a dielectric-dependent hybrid + SOC run on junction between β-(Al0.75In0.25)2O3 and β-AlIn0.5Ga0.5O3 grown on β-Ga2O3(010) finished: ΔE_c (β-AlIn0.5Ga0.5O3 relative to β-(Al0.75In0.25)2O3) = -0.765 eV, calculated E_g(β-(Al0.75In0.25)2O3) = 6.08 eV, calculated E_g(β-AlIn0.5Ga0.5O3) = 5.14 eV
HSE06 + SOC run on Hg0.125Zn0.8125Mg0.0625Te/Al0.75Ga0.25Sb on GaSb(110) (remark: this method failed a lab check: barrier for electrons) finished: ΔE_c (Al0.75Ga0.25Sb relative to Hg0.125Zn0.8125Mg0.0625Te) = 0.150 eV
a dielectric-dependent hybrid + SOC run on junction between KNbO3 and SrZr0.75Ti0.25O3 grown on PrScO3(001) (remark: this method failed a lab check: barrier for electrons) finished: ΔE_c (SrZr0.75Ti0.25O3 relative to KNbO3) = 1.584 eV
HSE06 + SOC run on junction between ZnSeTe (Te fraction 0.3125) and ZnSTe (Te fraction 0.5625) grown on Zn0.5625Mg0.4375Se(001) finished: ΔE_c (ZnS0.4375Te0.5625 relative to ZnSe0.6875Te0.3125) = 0.229 eV, ΔE_v (ZnSe0.6875Te0.3125 relative to ZnS0.4375Te0.5625) = -0.069 eV, calculated E_g(ZnSe0.6875Te0.3125) = 1.867 eV, calculated E_g(ZnS0.4375Te0.5625) = 2.026 eV
HSE06 + SOC run on junction between Si0.75Ge0.1875Sn0.0625 and Si grown on Si0.75Ge0.25(001) finished: ΔE_c (Si relative to Si0.75Ge0.1875Sn0.0625) = -0.203 eV, ΔE_v (Si0.75Ge0.1875Sn0.0625 relative to Si) = 0.289 eV, calculated E_g(Si0.75Ge0.1875Sn0.0625) = 0.875 eV, calculated E_g(Si) = 0.961 eV
HSE06 + SOC run on In0.75Ga0.25As0.3125P0.6875/In0.375Al0.125Ga0.5As0.5625P0.4375 on GaAs(001) finished: ΔE_c (In0.375Al0.125Ga0.5As0.5625P0.4375 relative to In0.75Ga0.25As0.3125P0.6875) = 0.288 eV, ΔE_v (In0.75Ga0.25As0.3125P0.6875 relative to In0.375Al0.125Ga0.5As0.5625P0.4375) = 0.023 eV, calculated E_g(In0.75Ga0.25As0.3125P0.6875) = 1.217 eV, calculated E_g(In0.375Al0.125Ga0.5As0.5625P0.4375) = 1.529 eV
HSE06 + SOC run on AlAs0.125Sb0.875/Al0.5625Ga0.4375As0.875Sb0.125 on InP(001) finished: ΔE_c (Al0.5625Ga0.4375As0.875Sb0.125 relative to AlAs0.125Sb0.875) = -0.121 eV, ΔE_v (AlAs0.125Sb0.875 relative to Al0.5625Ga0.4375As0.875Sb0.125) = 0.381 eV, calculated E_g(AlAs0.125Sb0.875) = 1.176 eV, calculated E_g(Al0.5625Ga0.4375As0.875Sb0.125) = 1.437 eV
HSE06 + SOC run on Al0.75Ga0.25P/GaP on GaP(001) finished: ΔE_c (GaP relative to Al0.75Ga0.25P) = 0.454 eV, ΔE_v (Al0.75Ga0.25P relative to GaP) = -0.442 eV, calculated E_g(Al0.75Ga0.25P) = 2.206 eV, calculated E_g(GaP) = 2.218 eV
HSE06 + SOC run on junction between In0.5Ga0.5As0.5625Sb0.4375 and InGaSb (In fraction 0.0625) grown on GaSb(001) finished: ΔE_c (In0.0625Ga0.9375Sb relative to In0.5Ga0.5As0.5625Sb0.4375) = 0.523 eV, ΔE_v (In0.5Ga0.5As0.5625Sb0.4375 relative to In0.0625Ga0.9375Sb) = -0.264 eV, calculated E_g(In0.5Ga0.5As0.5625Sb0.4375) = 0.241 eV, calculated E_g(In0.0625Ga0.9375Sb) = 0.499 eV
HSE06 + SOC run on Ge/Si0.46875Ge0.40625Sn0.125 on Ge(110) finished: ΔE_c (Si0.46875Ge0.40625Sn0.125 relative to Ge) = -0.122 eV, ΔE_v (Ge relative to Si0.46875Ge0.40625Sn0.125) = 0.194 eV, calculated E_g(Ge) = 0.716 eV, calculated E_g(Si0.46875Ge0.40625Sn0.125) = 0.789 eV
HSE06 + SOC run on junction between CdZnO (Cd fraction 0.1875) and ZnO grown on ZnO(10−10) finished: ΔE_c (ZnO relative to Cd0.1875Zn0.8125O) = 0.424 eV, calculated E_g(Cd0.1875Zn0.8125O) = 1.954 eV, calculated E_g(ZnO) = 2.471 eV
HSE06 + SOC run on junction between GaAs and Al0.875Ga0.125As0.875Sb0.125 grown on GaAs(001) finished: ΔE_c (Al0.875Ga0.125As0.875Sb0.125 relative to GaAs) = 0.0809 eV, ΔE_v (GaAs relative to Al0.875Ga0.125As0.875Sb0.125) = 0.236 eV, calculated E_g(GaAs) = 1.30 eV, calculated E_g(Al0.875Ga0.125As0.875Sb0.125) = 1.62 eV
HSE06 + SOC run on In0.75Ga0.25P/In0.5Al0.1875Ga0.3125As on InP(001) finished: ΔE_c (In0.5Al0.1875Ga0.3125As relative to In0.75Ga0.25P) = -0.155 eV, ΔE_v (In0.75Ga0.25P relative to In0.5Al0.1875Ga0.3125As) = -0.252 eV, calculated E_g(In0.75Ga0.25P) = 1.337 eV, calculated E_g(In0.5Al0.1875Ga0.3125As) = 0.931 eV
HSE06 + SOC run on junction between ZnCdSe (Zn fraction 0.5625) and Zn0.25Mg0.75Se0.75Te0.25 grown on Zn0.625Cd0.375Se(001) finished: ΔE_c (Zn0.25Mg0.75Se0.75Te0.25 relative to Zn0.5625Cd0.4375Se) = 0.751 eV, ΔE_v (Zn0.5625Cd0.4375Se relative to Zn0.25Mg0.75Se0.75Te0.25) = 0.0182 eV, calculated E_g(Zn0.5625Cd0.4375Se) = 1.80 eV, calculated E_g(Zn0.25Mg0.75Se0.75Te0.25) = 2.57 eV
HSE06 + SOC run on junction between InGaAs (In fraction 0.25) and In0.625Al0.3125Ga0.0625As grown on In0.25Al0.75As(110) finished: ΔE_c (In0.625Al0.3125Ga0.0625As relative to In0.25Ga0.75As) = 0.213 eV, ΔE_v (In0.25Ga0.75As relative to In0.625Al0.3125Ga0.0625As) = 0.0124 eV, calculated E_g(In0.25Ga0.75As) = 0.853 eV, calculated E_g(In0.625Al0.3125Ga0.0625As) = 1.08 eV
HSE06 + SOC run on junction between HgCdTe (Hg fraction 0.5) and CdSeTe (Te fraction 0.875) grown on Hg0.5Cd0.5Te(001) finished: ΔE_c (CdSe0.125Te0.875 relative to Hg0.5Cd0.5Te) = 0.443 eV, ΔE_v (Hg0.5Cd0.5Te relative to CdSe0.125Te0.875) = 0.269 eV, calculated E_g(Hg0.5Cd0.5Te) = 0.426 eV, calculated E_g(CdSe0.125Te0.875) = 1.138 eV
HSE06 + SOC run on Si0.125Ge0.875/Si on Si0.25Ge0.75(001) finished: ΔE_c (Si relative to Si0.125Ge0.875) = -0.754 eV, ΔE_v (Si0.125Ge0.875 relative to Si) = 0.526 eV, calculated E_g(Si0.125Ge0.875) = 0.856 eV, calculated E_g(Si) = 0.627 eV
HSE06 + SOC run on junction between InAlP (In fraction 0.6875) and ZnSe grown on Ge(110) (remark: this method failed a lab check: barrier for electrons) finished: ΔE_c (ZnSe relative to In0.6875Al0.3125P) = -0.128 eV
HSE06 + SOC run on junction between In0.5Al0.375Ga0.125P and AlGaAs (Al fraction 0.5) grown on GaAs(001) finished: ΔE_c (Al0.5Ga0.5As relative to In0.5Al0.375Ga0.125P) = 0.157 eV, ΔE_v (In0.5Al0.375Ga0.125P relative to Al0.5Ga0.5As) = -0.401 eV, calculated E_g(In0.5Al0.375Ga0.125P) = 2.200 eV, calculated E_g(Al0.5Ga0.5As) = 1.956 eV
HSE06 + SOC run on junction between AlPSb (Sb fraction 0.4375) and CdS grown on InP(110) (remark: this method failed a lab check: barrier for electrons) finished: ΔE_c (CdS relative to AlP0.5625Sb0.4375) = -0.777 eV